Calculated properties

Q: What does rev-vdW-DF2 give for AlB2-type yttrium diboride?
A: The conventional cell volume (3 atoms) is 36.02 Å³ and the volume per atom is 12.01 Å³.

Q: What does r2SCAN+rVV10 give for MgCs₃Cl₅ (I4/mcm)?
A: The unit-cell volume is 1217 Å³, the number of formula units Z is 4 and the volume per atom is 33.80 Å³.

Task: estimate the r2SCAN result for MoGaCuO₅ (Pca2₁).
Answer: unit cell volume 358.1 Å³ and number of atoms in the cell 32

Task: estimate the r2SCAN+rVV10 result for CuReHf₂ (Fm3̄m).
Answer: cell volume V 271.7 Å³, number of formula units Z 4 and volume per atom 16.98 Å³

Q: What does PBE give for Al4P3As (Amm2)?
A: The unit cell volume is 344.0 Å³, the number of formula units Z is 2 and the volume per atom is 21.50 Å³.

Q: What does LDA give for CaZn2GaSi (I4mm)?
A: The unit cell volume (Z = 2) is 170.2 Å³.

Q: What does rSCAN give for Rh₅Y (P6/mmm)?
A: The unit cell volume (Z = 1) is 99.83 Å³.

Q: What does r2SCAN give for Nb₈GaCa₇F₄₈ (P1̄)?
A: The unit cell volume is 1187 Å³ and the number of atoms in the cell is 64.

Task: estimate the r2SCAN+U result for Cs2Cu3AuF11 (P1).
Answer: unit cell volume (17 atoms) 290.4 Å³ and volume per atom 17.08 Å³

Q: What does PBE+D3(BJ) give for ordered Al₀.₅In₀.₅As₀.₂₅Sb₀.₇₅ (Cmm2)?
A: The cell volume V (16 atoms) is 483.0 Å³ and the volume per atom is 30.19 Å³.

Task: estimate the r2SCAN+rVV10 result for CdCl2-type cadmium(II) bromide (R3̄m).
Answer: conventional cell volume (hexagonal axes, Z = 3) 259.0 Å³

Q: What does PBEsol give for MgTi₂LaC (P4/mmm)?
A: The cell volume V is 95.27 Å³, the number of formula units Z is 1 and the volume per atom is 19.05 Å³.

Task: estimate the r2SCAN result for Sn₃MgCs₂Se₈ (P2₁2₁2₁).
Answer: cell volume 1966 Å³, number of atoms in the cell 56 and volume per atom 35.11 Å³

Q: What does PET-OMat-S (machine-learned potential) give for NbVN₂ (P6̄m2)?
A: The unit cell volume is 39.63 Å³ and the number of atoms in the cell is 4.

Q: What does r2SCAN+rVV10 give for In₂TlF₇ (C2/m)?
A: The volume of the conventional unit cell is 589.2 Å³ and the number of formula units Z is 4.

Task: estimate the r2SCAN+rVV10 result for Ga₂AgNaCl₈ (P3̄).
Answer: volume of the unit cell 310.4 Å³, number of atoms in the cell 12 and volume per atom 25.87 Å³

Task: estimate the PBE result for Ti₄Si₃Ge (P2/m).
Answer: cell volume 120.6 Å³, number of formula units Z 1 and volume per atom 15.07 Å³

Task: estimate the r2SCAN result for Cu₂KF₆ (I4₁/amd).
Answer: unit cell volume (Z = 4) 512.3 Å³ and volume per atom 14.23 Å³

Q: What does r2SCAN give for LaY2Tl3Se6 (C2/m)?
A: The volume of the conventional unit cell is 725.5 Å³, the number of atoms in the cell is 24 and the volume per atom is 30.23 Å³.

Q: What does SevenNet-l3i5 (machine-learned potential) give for orthorhombic iron disulphide?
A: The unit cell volume is 81.50 Å³ and the number of atoms in the cell is 6.

Task: estimate the PBEsol result for Ag₃Pt₄Cr (I4/mmm).
Answer: unit cell volume 243.9 Å³ and number of atoms in the cell 16

Task: estimate the r2SCAN+D3(BJ) result for BrF5 (Cmc21) (remark: doubtful: two programs disagree under rev-vdW-DF2).
Answer: unit-cell volume (Z = 4) 343.2 Å³

Task: estimate the MACE-MPA-0 (machine-learned potential) result for Ca4AsSbO (I4mm).
Answer: unit-cell volume 349.5 Å³ and number of atoms in the cell 14

Task: estimate the RPBE result for dirubidium carbonate (Rb₂CO₃) (P2₁/c) (remark: it relaxed far from the starting structure).
Answer: volume of the unit cell (Z = 4) 508.8 Å³ and volume per atom 21.20 Å³